Calculated properties

## SnInBa (#156)
r2SCAN results
ρ_calc: 5.77 g/cm^3
decomposition energy ΔE_d (compound minus competing phases): 29 meV/atom
cohesion energy: 3.24 eV atom⁻¹
electronic density of states at the Fermi level N(E_F): 0.42 per eV per atom